| crystal | symmetry | system | method | remark | result |
|---|---|---|---|---|---|
| AgAlSeS | Cc | F on S's site | r2SCAN with HSE06 band edges | - | transition level (−/+) above E_v 1.89 eV; transition level (−/+) below E_c 0.79 eV |
| Y3GaS6 | Cmc21 | N on S's site, site 8b at 0.16 0.23 0.8 | r2SCAN with HSE06 band edges | - | transition level (−/+) above E_v 0.83 eV; transition level (−/+) below E_c 2.27 eV |
| monoclinic zirconia | - | Ti–F defect pair (Ti(Zr)–F(i)) | HSE | the host may rearrange around Ti_Zr–F_i(0); Ti_Zr–F_i can rearrange into a lower defect | acceptor level (−/0) above E_v 1.33 eV; acceptor level (−/0) below E_c 3.88 eV |
| hafnium oxide | Pca21 | F–Y defect pair (F(O)–Y(Hf)) | r²SCAN | - | donor level (0/+) above E_v -0.14 eV |
| orthorhombic bismuth vanadate | - | Sn substitutional on Bi (Sn(Bi)) | r2SCAN with HSE06 band edges | - | transition level (−/+) above E_v 2.26 eV; transition level (−/+) below E_c 1.48 eV |
| barium trisulfide | P-421m | N substitutional on S (N(S)), 4e site (0.18, 0.68, 0.48) | HSE | - | donor level (0/+) above E_v 0.49 eV; donor level (0/+) below E_c 1.98 eV; acceptor level (−/0) above E_v 1.81 eV; acceptor level (−/0) below E_c 0.66 eV |
| chalcopyrite-type CuPN2 | - | C substitutional on N (C(N)) | HSE | - | acceptor level (−/0) above E_v 1.19 eV; acceptor level (−/0) below E_c 2.10 eV |
| Sr4Bi2O9 | P21/c | Cr on Bi's site, site 4e at 0.33 0.51 0.84 | HSE | further charges may be stable | donor level (0/+) above E_v 1.38 eV; donor level (0/+) below E_c 0.98 eV |
| zirconium titanate | P2/c | Fe substitutional on Zr (Fe(Zr)) | r2SCAN with HSE06 band edges | further charges may be stable | acceptor level (−/0) above E_v 1.47 eV; acceptor level (−/0) below E_c 3.28 eV; double acceptor level (2−/−) above E_v 3.31 eV; double acceptor level (2−/−) below E_c 1.43 eV |
| β-gallium oxide | - | Ga-site vacancy (V(Ga)) | PBE0 | v_Ga(+1) can rearrange into a lower defect; the host may rearrange around v_Ga(+1); v_Ga can rearrange into a lower defect | transition level (−/+) above E_v 1.92 eV |
| wurtzite gallium nitride | P63mc | Ge–vacancy defect pair (Ge(Ga)–V(N)) | HSE | - | double donor level (+/2+) above E_v 2.19 eV; double donor level (+/2+) below E_c 1.01 eV; donor level (0/+) above E_v 2.46 eV; donor level (0/+) below E_c 0.74 eV |
| Ga2MgGeN4 | I-42m | C substitutional on N (C(N)) | HSE | - | donor level (0/+) above E_v 0.05 eV; donor level (0/+) below E_c 3.38 eV; acceptor level (−/0) above E_v 1.73 eV; acceptor level (−/0) below E_c 1.70 eV |